Simulation summary

- 4H-Ba0.5Sr0.5MnO3(10-11) surface, outermost layer O (out of BaO3), subsurface Sr, from the bulk band edges: HSE06 surface EA 2.76 eV
- RbGaSbH(11-20) surface in #156, 8.7 Å film: N12 surface EA 2.24 eV
- YSc5N6(111) surface in #12, outermost layer Sc2N2, subsurface Sc2N2, from the bulk band edges: HSE06 surface EA 3.26 eV
- CsNaMoO4·2H2O(001) surface in #19, outermost layer Na, subsurface O, from the bulk band edges: HSE06 surface EA 1.09 eV
- Ba2Ca2SbBiS in I4mm, (100) surface, 10.4 Å film: HSE06 surface EA 1.79 eV
- Ga4AlN3P2 in C2, (100) surface, 15.4 Å film: vdW-DF3-opt2 surface EA 5.04 eV
- C26H22Bi2Br6S4(01-1) surface in #2, outermost layer H, subsurface H and Br, from the bulk band edges: HSE06 surface EA 2.81 eV
- Fe(SeO3)F(001) surface in #14, outermost layer O, subsurface Se, from the bulk band edges: HSE06 surface EA 3.79 eV
- Al2SeS2(110) surface in #109, outermost layer Al, subsurface half a layer of S and Se, from the bulk band edges: HSE06 surface EA 2.72 eV
- Cd4Te3S in Pmn21, (110) surface, ending in CdS over CdTe, from the bulk band edges: r2SCAN+rVV10 surface EA 4.36 eV
- SrNi2(PO4)2·2H2O in C2/m, (001) surface, ending in half a plane of Ni over OH, from the bulk band edges: r2SCAN+U surface EA 2.71 eV
- PBr7 in Pnma, (111) surface, ending in Br over Br and 2 Br, from the bulk band edges: HSE06 surface EA 4.35 eV
- LaCu7O12(100) surface in #204, outermost layer 2 O, subsurface 2 O and 4 Cu, from the bulk band edges: HSE06 surface EA 5.53 eV
- Zn3InAlO6(11-20) surface in #160, outermost layer Zn3InAlO6, subsurface Zn3InAlO6, from the bulk band edges: HSE06 surface EA 3.77 eV
- SnS2, two-dimensional crystal, +2% biaxial strain in its plane: LDA EA 5.51 eV
- double perovskite Sr2MgMoO6(001) surface in #87, outermost layer Sr2O2, subsurface MgMoO4, from the bulk band edges: HSE06 surface EA 1.87 eV
- Cs2WO4(001) surface in #62, outermost layer O, subsurface CsWO, from the bulk band edges: r2SCAN surface EA 1.53 eV
- As2TeSe2 in C2/m, (100) surface, ending in Te over As, from the bulk band edges: r2SCAN+rVV10 surface EA 4.27 eV
- BaNiO2(111) surface in #63, outermost layer half a layer of Ba, subsurface O, from the bulk band edges: r2SCAN+U surface EA 1.58 eV
- Mg2ZnSeS2(100) surface in #36, outermost layer ZnSe, subsurface S, from the bulk band edges: HSE06 surface EA 3.39 eV
- CsAgO in I4/mmm, (101) surface, ending in half a plane of Cs over O, from the bulk band edges: HSE06 surface EA 0.66 eV
- CrVO4-type TiPO4(010) surface in #63, outermost layer P, subsurface 2 O and 2 O, from the bulk band edges: r2SCAN+U surface EA 2.82 eV
- Sb2Te5, two-dimensional crystal: SOGGA EA 4.29 eV
- InAlPSb in Cc, (010) surface, 17.0 Å film: HSE06 surface EA 3.84 eV